DFT results

| compound | symmetry | functional | remark | result |
|---|---|---|---|---|
| rhombohedral C2 Li1 O6 Sm1 | R-3, No. 148 | r2SCAN meta-GGA | 4f moments left out | magnetic moment 0.00 μB/formula unit |
| orthorhombic Ba2 Mg1 S3 | Pnma, No. 62 | HSEsol | - | total spin moment per formula unit 0.00 μB |
| cubic Al2 O1 Ti3 | P4$_1$32, No. 213 | r2SCAN meta-GGA | - | magnetic moment 0.00 μB per formula unit |
| NaCl-type americium phosphide | - | PBEsol+SOC | - | magnetic moment per formula unit 5.61 μB |
| Y2ZrO5 | C2/c | r²SCAN+rVV10 | - | net moment per formula unit 0.00 μB |
| RuRhNi2Cu8 | I4/mmm | DFT-LDA | doubtful | net magnetisation per formula unit 0.00 Bohr magnetons |
| tetragonal Mn1 Mo1 O6 Sr2 | I4/mmm, No. 139 | r2SCAN meta-GGA | - | total magnetic moment 3.96 μB/formula unit |
| rhombohedral potassium hexachloroniobate(V) | R3, No. 146 | r²SCAN+rVV10 | - | total spin moment 0.00 μB/formula unit |
| Ru2Cu | P-3m1 | GGA-PBE | - | magnetic moment 0.00 μB per formula unit |
| orthorhombic F5 Sr1 Ti1 | P2$_1$2$_1$2$_1$, No. 19 | r2SCAN meta-GGA | the magnetic order is undecided | total magnetic moment 1.00 μB/formula unit |
| monoclinic Li4 Nb2 Ni3 O16 Sn3 | Cm, No. 8 | r²SCAN+U | - | net moment per formula unit 0.00 μB |
| orthorhombic Cr1 Cs2 Li3 O4 | Ibam, No. 72 | PBE+U | other calculations of this phase find no net moment | total spin moment per formula unit 3.0 μB |